Simulation summary

tetragonal BaRh4Sn6 [I-42m]
functional: r2SCAN
cell volume V: 485.3 Å³
number of formula units Z: 2

Pd6Zn2B [Fm-3m]
functional: r2SCAN
cell volume V: 505.4 Å³
number of formula units Z: 4

trigonal IrLiTe2 [P-3m1]
functional: PET-OMAD-S (machine-learned potential)
cell volume V: 84.01 Å³
number of atoms in the cell: 4

tetragonal Ge2V [I4/mmm]
functional: CHGNet 0.3.0 (machine-learned potential)
cell volume V (6 atoms): 90.07 Å³
volume per atom: 15.01 Å³

orthorhombic HILi2O [Pnma]
functional: LAK
cell volume V: 381.6 Å³
number of atoms in the cell: 20

triclinic AsP3 [P1]
functional: optB88-vdW
remark: doubtful: it relaxed to a cell whose proportions differ from the given one's by over 8%
cell volume V (4 atoms): 80.01 Å³
volume per atom: 20.00 Å³

α-N4Si3
functional: PET-OMat-S (machine-learned potential)
cell volume V: 298.7 Å³
number of formula units Z: 4

tetragonal Mo2O8PbSr [I-4]
functional: OFR2
cell volume V (Z = 2): 349.4 Å³

monoclinic Al2P4SiZn [Pc]
functional: r2SCAN
cell volume V: 315.5 Å³
number of atoms in the cell: 16
volume per atom: 19.72 Å³

orthorhombic Nb2TlV3 [Amm2]
functional: HISS+SOC
cell volume V: 193.6 Å³
number of atoms in the cell: 12

triclinic Bi3O14PSi2 [P1]
functional: PBEsol
cell volume V (Z = 1): 257.1 Å³

monoclinic As2La6PSb3 [C2/m]
functional: PET-MAD-S 1.6 (machine-learned potential)
cell volume V: 761.1 Å³
number of atoms in the cell: 24

monoclinic Br3InTl [P2_1/c]
functional: r2SCAN+rVV10
cell volume V: 697.2 Å³
number of formula units Z: 4
volume per atom: 34.86 Å³

rhombohedral CSiSn2 [R3m]
functional: PET-OMAD-S (machine-learned potential)
cell volume V (hexagonal axes, 24 atoms): 459.1 Å³

Ge2SbAsSe2 [P3m1]
functional: r2SCAN+rVV10
cell volume V (Z = 1): 147.3 Å³

monoclinic S3Zr [P2_1/m]
functional: r2SCAN+D3(BJ)
cell volume V (8 atoms): 166.2 Å³

trigonal Al2CNTa4 [P-3m1]
functional: PBEsol
cell volume V: 110.8 Å³
number of atoms in the cell: 8
volume per atom: 13.84 Å³

orthorhombic Pt3Ta5 [Cmmm]
functional: BEEF-vdW
cell volume V (16 atoms): 274.3 Å³
volume per atom: 17.14 Å³

cubic HTc [Fm-3m]
functional: r2SCAN
cell volume V (8 atoms): 64.00 Å³

tetragonal Br12Cs4Pb3Sn [I4/m]
functional: MACE-MPA-0 (machine-learned potential)
cell volume V: 1675 Å³
number of atoms in the cell: 40
volume per atom: 41.88 Å³

orthorhombic ClSSc [Pmmn]
functional: optB86b-vdW
cell volume V: 137.3 Å³
number of formula units Z: 2
volume per atom: 22.88 Å³

monoclinic Li2NbO6Ta [C2]
functional: r2SCAN+rVV10
cell volume V (20 atoms): 232.4 Å³

monoclinic BiF3Sc2 [P2/m]
functional: r2SCAN+rVV10
cell volume V (78 atoms): 1544 Å³

trigonal ordered HgS0.5Se0.5 [P3m1]
functional: r2SCAN
cell volume V: 111.6 Å³
number of atoms in the cell: 4

Hf3Si2 [P4/mbm]
functional: HSE06
cell volume V (10 atoms): 180.7 Å³

Ag3AuAl4 [P4/mmm]
functional: PET-OMat-S (machine-learned potential)
cell volume V: 136.4 Å³
number of formula units Z: 1
volume per atom: 17.05 Å³

tetragonal Ge2LaNi2 [I4/mmm]
functional: HSE12
cell volume V (10 atoms): 171.8 Å³
volume per atom: 17.18 Å³

tetragonal CoNiPtRu [P4mm]
functional: PBEsol
cell volume V: 49.19 Å³
number of formula units Z: 1

Zr7WN8 [Fm-3m]
functional: r2SCAN
cell volume V: 753.3 Å³
number of formula units Z: 4

trigonal InS2 [P-3m1]
functional: rev-vdW-DF2
cell volume V (3 atoms): 63.57 Å³

tetragonal InTe [I4/mcm]
functional: PBEsol
cell volume V: 488.7 Å³
number of formula units Z: 8

rhombohedral Al3ZnZr2 [R-3m]
functional: r2SCAN
cell volume V (hexagonal axes, 18 atoms): 310.9 Å³